r2SCAN+U predicts that MnSn2O6 (space group Pbcn, #60) has a magnetic moment per formula unit of 0.00 μB.
DFT-PBE gives CoCu2Ni (space group Cm, #8) (remark: another spin order may be lower) a magnetic moment per formula unit of 2.03 μB.
DFT-PBEsol predicts that FeTaNbO6 (space group Cm) (remark: another spin order may be lower) has a magnetic moment per formula unit of 4.00 μB.
DFT-HSE06 gives GeSiB38As38 (space group P1, #1) a magnetic moment per formula unit of 0.00 μB.
DFT-PBEsol predicts that W4MnCr7Ge2Si2 (space group Fmm2, #42) (remark: another spin order may be lower) has a magnetic moment per formula unit of 3.61 μB.
MS1 gives hexagonal uranium sesquinitride a magnetic moment per formula unit of 3.0 μB.
DFT-r2SCAN predicts that Ru2Ni3Ag3 (space group Pmm2, #25) (remark: another spin order may be lower) has a magnetic moment per formula unit of 6.30 μB.
DFT-r2SCAN predicts that Nb2VC2 (space group C2/c, #15) has a magnetic moment per formula unit of 0.00 μB.
DFT-r2SCAN predicts that Ba2ZrSi2O8 (space group Immm, #71) has a magnetic moment per formula unit of 0.00 μB.
DFT-r2SCAN predicts that Sc4TiCo5 (space group P4/mmm, #123) has a magnetic moment per formula unit of 1.69 μB.
DFT-PBE gives KFeOF2 (space group P4/mmm, #123) a magnetic moment per formula unit of 0.00 μB.
DFT-r2SCAN predicts that Sr2YVO6 (space group P21/c) has a magnetic moment per formula unit of 0.00 μB.
r2SCAN+rVV10 predicts that chromium disulfide (CrS2) (space group C2/m, #12) has a magnetic moment per formula unit of 0.00 μB.
DFT-PBEsol gives Ti2BS (space group P63/mmc) a magnetic moment per formula unit of 0.00 μB.
DFT-r2SCAN predicts that BaBe2Si2O7 (space group Pmn21) has a magnetic moment per formula unit of 0.00 μB.
r2SCAN+rVV10 predicts that CsZnPbSb (space group I4/mmm, #139) has a magnetic moment per formula unit of 0.00 μB.
DFT-PBE predicts that U3Ni3Sb4 (space group I-43d, #220) has a magnetic moment per formula unit of 6.0 μB.
DFT-r2SCAN predicts that Mg2Al3TiS8 (space group R-3m, #166) has a magnetic moment per formula unit of 0.00 μB.
PBE+U gives Ba2MnSbO6 (space group R-3m, #166) a magnetic moment per formula unit of 0.00 μB.
HSE06+D3 predicts that rutile nickel fluoride (space group P4_2/mnm, #136) (remark: D3 may have made this false; in its own antiferromagnetic order) has a magnetic moment per formula unit of 0.00 μB.
DFT-PBE gives Mn2NiCuSb2 (space group R3m, #160) a magnetic moment per formula unit of 8.79 μB.
DFT-HSE06 gives Sr3ONF (space group Pnma) a magnetic moment per formula unit of 0.00 μB.
r2SCAN+rVV10 gives Cu3Au-type Pt3Sn a magnetic moment per formula unit of 0.00 μB.
DFT-r2SCAN predicts that copper aluminate (CuAl2O4) (space group Fd-3m, #227) (remark: the magnetic order is undecided) has a magnetic moment per formula unit of 0.00 μB.
DFT-r2SCAN predicts that SrCd2P2 (space group P-3m1, #164) has a magnetic moment per formula unit of 0.00 μB.
DFT-r2SCAN gives Fe6AlGe (space group P4/mmm) a magnetic moment per formula unit of 14.81 μB.
DFT-r2SCAN predicts that Ag2Ga2SeS3 (space group C2, #5) has a magnetic moment per formula unit of 0.00 μB.
LDA+U gives Gd3As2Bi (space group P-3m1, #164) (remark: another spin order may be lower) a magnetic moment per formula unit of 21.10 μB.
vdW-DF-cx gives niobium trisulfide (NbS3) (space group P2_1/m, #11) a magnetic moment per formula unit of 0.00 μB.
DFT-r2SCAN predicts that tetragonal bismuth oxychloride has a magnetic moment per formula unit of 0.00 μB.
DFT-PBEsol gives Co4SnGe (space group P-6m2, #187) (remark: another spin order may be lower) a magnetic moment per formula unit of 1.96 μB.
DFT-PBE gives cesium molybdate (Cs2MoO4) (space group Cmcm, #63) a magnetic moment per formula unit of 0.00 μB.